| compound | space group | method | result |
|---|---|---|---|
| Y<sub>3</sub>Ni<sub>2</sub>ZnAl<sub>3</sub> | P-62m | GGA-PBEsol | unit cell volume (9 atoms) 164.3 Å³ |
| Hf<sub>2</sub>Rh | I4/mcm | revTPSS | volume of the conventional unit cell (Z = 4) 226.5 Å³ |
| Sc3Al2N5 | R-3m | GGA-PBE | unit cell volume (hexagonal axes) 309.2 Å³; number of formula units Z 3 |
| MoWTiHf<sub>2</sub>N<sub>5</sub> | Imm2 | MACE-MPA-0 (machine-learned potential) | unit-cell volume 218.5 Å³; number of formula units Z 2 |
| RbHgSbSe<sub>3</sub> | P2<sub>1</sub>/c | r2SCAN+rVV10 | conventional cell volume (Z = 4) 740.2 Å³ |
| Tl<sub>2</sub>Sn<sub>2</sub>S<sub>3</sub> | C2/c | HSE06 | conventional cell volume (28 atoms) 818.7 Å³ |
| B4 MgO | - | GGA-PBEsol | volume of the unit cell (4 atoms) 47.46 Å³ |
| SrH<sub>2</sub>Cl<sub>4</sub> | Fdd2 | r2SCAN+rVV10 | unit cell volume 1356 Å³; number of formula units Z 8 |
| Nb3Se | Pm-3n | MS-PBEl | unit cell volume (Z = 2) 134.7 Å³; volume per atom 16.84 Å³ |
| Tb<sub>2</sub>Mn<sub>3</sub>Ni<sub>9</sub>As<sub>7</sub> | P-6 | GGA-PBE | unit cell volume 297.8 Å³; number of atoms in the cell 21 |
| CsK<sub>2</sub>CrF<sub>6</sub> | Fm-3m | PBE+U | unit cell volume (Z = 4) 835.2 Å³ |
| TaW<sub>2</sub>Ge | Ama2 | GGA-PBEsol | unit-cell volume (Z = 4) 249.6 Å³; volume per atom 15.60 Å³ |
| TaIr<sub>5</sub> | C2/m | r²SCAN | cell volume (Z = 2) 176.2 Å³ |
| LaZrAgN | Cmcm | r²SCAN | cell volume (Z = 4) 314.3 Å³ |
| ordered Hf<sub>0.5</sub>Ti<sub>0.5</sub>O<sub>2</sub> | I4<sub>1</sub>md | CHGNet 0.3.0 (machine-learned potential) | conventional cell volume (24 atoms) 280.7 Å³ |
| UAu<sub>2</sub>Si<sub>2</sub> | I4/mmm | SevenNet-l3i5 (machine-learned potential) | volume of the conventional unit cell (10 atoms) 186.3 Å³ |
| Fe3Se | Cmcm | HSEsol | cell volume V (Z = 4) 223.6 Å³ |
| ordered Hg<sub>0.5</sub>Cd<sub>0.5</sub>SnSe<sub>2</sub> | C2/m | GGA-PBEsol | cell volume V 389.5 Å³; number of atoms in the cell 16 |
| MgAl<sub>2</sub>S<sub>4</sub> | I-4 | r2SCAN+rVV10 | conventional cell volume (Z = 2) 305.1 Å³; volume per atom 21.79 Å³ |
| infinite-layer SrFeO<sub>2</sub> | - | MACE-MPA-0 (machine-learned potential) | cell volume 57.88 Å³; number of atoms in the cell 4; volume per atom 14.47 Å³ |
| K2NiF4-type Ca<sub>2</sub>SiO<sub>4</sub> | - | r²SCAN | cell volume V 148.0 Å³; number of formula units Z 2 |
| Ta<sub>7</sub>VCr<sub>2</sub>Rh<sub>2</sub> | Cm | GGA-PBEsol | unit cell volume 373.7 Å³; number of formula units Z 2 |
| CaPd<sub>3</sub>Au<sub>2</sub> | R-3m | PET-OMat-S (machine-learned potential) | unit cell volume (hexagonal axes, 36 atoms) 637.3 Å³; volume per atom 17.70 Å³ |
| Sc<sub>2</sub>ZnGeO<sub>6</sub> | P-6m2 | MACE-MPA-0 (machine-learned potential) | unit-cell volume (10 atoms) 117.1 Å³ |